Simulation summary

NiCu2O3 (Pmmn), (100) surface, 5.9 Å film
functional: MACE-MPA-0 (machine-learned potential)
remark: not the ground state
surface formation energy: 0.95 J m⁻²

Ag2GeTe2Se (Cmc2_1)
functional: r²SCAN+rVV10 and r²SCAN
elastic constant C11: 63.9 GPa
elastic constant C12: 42.1 GPa
elastic constant C13: 36.8 GPa
elastic constant C22: 68.0 GPa
elastic constant C23: 34.8 GPa
elastic constant C33: 75.7 GPa

ferroelectric orthorhombic HfO2(100) grown on ZnGa2S4(100)
functional: r²SCAN+rVV10
W_sep: 1.26 J m⁻²
closest atomic contact across the interface: 1.79 Å
interfacial dipole: -0.781 eV

Co2Zr4N (Fd-3m)
functional: r2SCAN meta-GGA
enthalpy of formation: -0.72 eV atom⁻¹

Ca3NiCu2Al6 (R-3m)
functional: r2SCAN meta-GGA
L*: 82
CIELAB red-green coordinate a*: 2
color parameter b*: 5
C* (CIELAB color): 6

V16Zn15CaO48 (P1)
functional: HSE06 hybrid DFT
remark: the magnetic order is undecided
net magnetic moment μ: 0.20 μ_B/atom

Mo3LiRbO10 (Pnma)
functional: r2SCAN meta-GGA
energy above the hull (EAH): 0.0 meV per atom
cohesive energy per atom: 5.37 eV atom⁻¹
ρ: 4.02 g/cc

Ir2YGeSi (P4/nmm)
functional: r2SCAN meta-GGA
remark: metallic, and in good metals electrons carry most of the heat
K/G: 2.76
v_l: 4.97 km s⁻¹
sound velocity v_T (shear mode): 2.46 km s⁻¹
average sound velocity: 2.76 km s⁻¹
T_D: 319 K
lower limit of lattice thermal conductivity: 0.83 W/mK

ordered Sr0.5Ca1.5LaSbO6 (P1)
functional: r2SCAN meta-GGA
elastic constant C11: 220 GPa
elastic constant C12: 107 GPa
elastic constant C13: 85.8 GPa
elastic constant C22: 217 GPa
elastic constant C23: 80.3 GPa
elastic constant C33: 219 GPa

Sc3In on Si(110)
functional: r2SCAN meta-GGA
interface energy E_int: -1.04 J m⁻²

TiCoF6 (R-3)
functional: r²SCAN+U
bulk modulus: 20 GPa

CuMg3O4 (Pm-3m)
functional: r2SCAN meta-GGA
average Bader volume of Cu: 8.7 Å³
average Bader volume of Mg: 4.4 Å³
average Bader volume of O: 13.0 Å³